Computed values

We ran OFR2 on V4AlB5 (space group Amm2) (under an applied pressure of 3 GPa) and found that its DOS near E_F (about ±0.2 eV) is 0.462 states/eV per atom.
When Nb2H (space group C2/m) is calculated with r²SCAN+SOC, the DOS near E_F (about ±0.2 eV) is 0.554 states/eV per atom and the average electron speed at the Fermi level is 5.107 10⁵ m/s.
When the (110) surface plane of MgHf2Ir3 (space group P4/mmm) (8.9 Å thick layer) is calculated with r2SCAN meta-GGA (remark: doubtful), the DOS near E_F (about ±0.2 eV) is 0.469 states/eV per atom.
When ordered Ga1.5Al0.5NSb (space group Pm) is calculated with r²SCAN+D3(BJ), the DOS near E_F (about ±0.2 eV) is 0.152 states/eV per atom.
When TiCo5 (space group F-43m) ((001)-plane biaxial strain: +2.25%, cell clamped out of plane) is calculated with DFT-LDA, the DOS near E_F (about ±0.2 eV) is 1.367 states/eV per atom, the spin polarization around the Fermi energy is -63.54 %, the largest on-site spin moment is 1.654 μ_B, the MCA energy (positive for easy-axis anisotropy) is -0.016 meV atom⁻¹, the uniaxial magnetocrystalline anisotropy constant K_u (positive for easy axis) is -0.227 MJ/m³ and the m_L (most magnetic element) is 0.066 μ_B.
When Al3Y3AgCuZn (space group P-6) is calculated with DFT-LDA, the DOS near E_F (about ±0.2 eV) is 0.559 states/eV per atom.
We ran HISS on MgScPt (space group Cmcm) and found that its DOS near E_F (about ±0.2 eV) is 0.475 states/eV per atom.
When MnPt5 (space group Cmmm) (biaxially strained by -2% in the (010) plane) is calculated with DFT (PBEsol), the DOS near E_F (about ±0.2 eV) is 1.058 states/eV per atom, the spin polarization around the Fermi energy is 22.46 %, the largest on-site spin moment is 3.712 μ_B, the strain energy is 13.24 meV atom⁻¹ and the average of the two in-plane principal stresses (tension taken as positive) is -7.386 GPa.
We ran vdW-DF-C09 on MoVS4 (space group P2/m) and found that its DOS near E_F (about ±0.2 eV) is 0.538 states/eV per atom.
When D022-MgAl3 (space group I4/mmm) is calculated with DFT (PBEsol), the DOS near E_F (about ±0.2 eV) is 0.388 states/eV per atom and the average electron speed at the Fermi level is 12.11 10⁵ m/s.
We ran r²SCAN+D4 on the (100) surface plane of ThCuPO (space group P4/nmm) (5.8 Å thick layer) and found that its DOS near E_F (about ±0.2 eV) is 0.213 states/eV per atom.
When RuB (space group P-6m2) (at 1.5 GPa) is calculated with r2SCAN meta-GGA, the DOS near E_F (about ±0.2 eV) is 0.259 states/eV per atom and the average electron speed at the Fermi level is 7.044 10⁵ m/s.
When Ba2Ag4Sn3P (space group P-4m2) is calculated with WC, the DOS near E_F (about ±0.2 eV) is 0.420 states/eV per atom.
We ran MS-PBEl on Mn2CuIn (space group F-43m) and found that its DOS near E_F (about ±0.2 eV) is 0.498 states/eV per atom, its average electron speed at the Fermi level is 4.174 10⁵ m/s, its spin polarization around the Fermi energy is -10.01 % and its largest on-site spin moment is 3.689 μ_B.
When infinite-layer nickelate GdNiO2 (under an applied pressure of 12 GPa) is calculated with DFT (PBEsol), the DOS near E_F (about ±0.2 eV) is 0.331 states/eV per atom, the average electron speed at the Fermi level is 4.700 10⁵ m/s, the spin polarization around the Fermi energy is -2.86 % and the largest on-site spin moment is 6.843 μ_B.
We ran DFT (PBEsol) on Y4AsBiSb2 (space group Cmmm) (biaxially strained by -2.4% in the (001) plane) and found that its DOS near E_F (about ±0.2 eV) is 0.163 states/eV per atom, its strain energy is 13.71 meV atom⁻¹ and its average of the two in-plane principal stresses (tension taken as positive) is -3.420 GPa.
We ran DFT (PBEsol) on In3B2SbAs4 (space group Imm2) (-3.6% uniaxial strain along [100], other dimensions held) and found that its DOS near E_F (about ±0.2 eV) is 0.175 states/eV per atom and its σ (uniaxial, tension positive) is -3.921 GPa.
We ran r²SCAN+rVV10 on gallium(III) telluride (space group R-3m) and found that its DOS near E_F (about ±0.2 eV) is 0.336 states/eV per atom.
We ran r2SCAN meta-GGA on YHf2 (space group R-3m) and found that its DOS near E_F (about ±0.2 eV) is 1.092 states/eV per atom, its average electron speed at the Fermi level is 2.914 10⁵ m/s, its Drude plasma energy ħω_p averaged over directions is 3.364 eV, its in-plane Drude plasma frequency is 3.539 eV, its orientationally averaged ρλ figure of merit is 15.23 10⁻¹⁶ Ω m² and its basal-plane resistivity scaling figure of merit (ρ_0λ) is 13.79 10⁻¹⁶ Ω m².
When the (010) surface plane of CaPtGa2 (space group Cmcm) (10.1 Å thick layer) is calculated with r²SCAN+SOC, the DOS near E_F (about ±0.2 eV) is 0.467 states/eV per atom.
We ran r2SCAN meta-GGA on Ti4Si2CN (space group P-3m1) and found that its DOS near E_F (about ±0.2 eV) is 0.374 states/eV per atom.
We ran DFT (PBEsol) on ordered Mg0.5Cd0.5PtIn (space group P-4m2) ((001)-plane biaxial strain: +2%, cell clamped out of plane) and found that its DOS near E_F (about ±0.2 eV) is 0.422 states/eV per atom and its average of the two in-plane principal stresses (tension taken as positive) is 3.784 GPa.
We ran DFT (PBEsol) on V2RhCo (space group P4/mmm) and found that its DOS near E_F (about ±0.2 eV) is 1.145 states/eV per atom, its average electron speed at the Fermi level is 3.182 10⁵ m/s, its modulus of rigidity (Hill average) is 87.18 GPa, its Hill Young's modulus E_H is 234.6 GPa, its C11 is 412.7 GPa and its C12 is 133.2 GPa.
We ran r²SCAN+rVV10 on MoCo2 (space group Immm) (+3% biaxial strain in the (001) plane) and found that its DOS near E_F (about ±0.2 eV) is 0.781 states/eV per atom, its average electron speed at the Fermi level is 3.587 10⁵ m/s, its spin polarization around the Fermi energy is -33.69 % and its largest on-site spin moment is 1.513 μ_B.
We ran WC on TaRh5 (space group P-62m) and found that its DOS near E_F (about ±0.2 eV) is 1.229 states/eV per atom.
We ran DFT-LDA on TiWS2Te2 (space group P3m1) and found that its DOS near E_F (about ±0.2 eV) is 0.411 states/eV per atom.
When TaTiMoPd (space group P4mm) (sheared by +1.5% between the [100] and [001] axes) is calculated with DFT-LDA, the DOS near E_F (about ±0.2 eV) is 0.768 states/eV per atom, the average electron speed at the Fermi level is 3.553 10⁵ m/s, the strain energy is 0.742 meV atom⁻¹ and the shear stress is 0.995 GPa.
We ran OFR2 on Nb2TiSiC4 (space group P3m1) and found that its DOS near E_F (about ±0.2 eV) is 0.475 states/eV per atom.
When NiAs-type scandium monotelluride (space group P6_3/mmc) (+3% axial strain in the [11-20] direction) is calculated with DFT (PBEsol), the DOS near E_F (about ±0.2 eV) is 0.811 states/eV per atom, the strain energy is 4.662 meV atom⁻¹ and the σ (uniaxial, tension positive) is 1.910 GPa.
When Ti2Mo2Ru (space group I4/mmm) is calculated with mBEEF, the DOS near E_F (about ±0.2 eV) is 0.464 states/eV per atom.
When the (10-10) surface plane of ScRu3Sn2 (space group P-3m1) (3.9 Å thick layer) is calculated with r2SCAN meta-GGA, the DOS near E_F (about ±0.2 eV) is 0.983 states/eV per atom.
When La2NiCu (space group Amm2) is calculated with r²SCAN+rVV10, the DOS near E_F (about ±0.2 eV) is 0.929 states/eV per atom and the average electron speed at the Fermi level is 3.341 10⁵ m/s.